Simulation summary

LiSc2Ni [P4/mmm] | MACE-MPA-0 (machine-learned potential) (remark: without LO-TO splitting) | highest phonon wavenumber at q = 0 (without LO–TO splitting) 238 cm⁻¹